According to HSE06 + spin-orbit coupling, hole-type charge carriers in PbTeO₃ (space group P4₁) has a Seebeck coefficient at 300 K (doping 1e+18 per cm³) of 674 μV/K, a Seebeck coefficient at 300 K (doping 1e+19 per cm³) of 476 μV/K, a Seebeck coefficient at 300 K (doping 1e+20 per cm³) of 282 μV/K and a Seebeck coefficient at 300 K (doping 1e+21 per cm³) of 113 μV/K. According to r2SCAN+rVV10, a film of hexagonal ZnS(101̄0) [4H polytype] on orthorhombic Sb₂Se₃(100) has a work of separation of 0.28 J/m², a shortest distance across of 2.51 Å and an interface dipole of 0.72 eV. According to r2SCAN+rVV10, a film of orthorhombic PbCl₂(001) on orthorhombic CsPbBr₃(010) has a work of separation of 0.337 J/m², a shortest distance across of 2.99 Å and an interface dipole of -0.156 eV. According to r²SCAN, Ni₂MgSc₂ (space group P4/mbm) has a mean Bader basin volume (Sc) of 11.8 Å³, a mean Bader basin volume (Mg) of 8.9 Å³ and a mean Bader basin volume (Ni) of 26.4 Å³. According to r2SCAN + spin-orbit coupling, TaO2 (space group I41/a) (remark: The undoped crystal's own electrons and holes change the coefficient by 10 μV/K or more up to 10¹⁸ per cm³ at 300 K, up to 10²⁰ at 600 K and up to 10²⁰ at 900 K, and the second set's often at heavier doping and lower temperature too. Those values, of which some even have their sign reversed, hang on the gap, and on giving electrons and holes the same relaxation time. r2SCAN usually makes a gap too narrow. HSE06 gives these bands a gap of 1.07 eV) has a undoped carriers of each sign (300 K) of 4.8e+16 per cm³, a undoped carriers of each sign (600 K) of 6.3e+18 per cm³ and a undoped carriers of each sign (900 K) of 4.3e+19 per cm³. According to HSE, MnFr₂I₂Cl₄ (space group I4/mmm) (+1% isotropic strain within the (001) plane) has a calculated band gap of 1.08 eV. According to rev-vdW-DF2, a sheet of Na2PtI6 (space group R-3) (1 layer) has a cleavage energy of 0.21 J/m². At the GGA-PBEsol level, NiAlAsSe (space group R3m) (on the lattice of ZnAlAsSe) shows a mean distance to the nearest neighbour of 2.414 Å and a mean distance from the Ni site to its 4 nearest neighbours of 2.393 Å.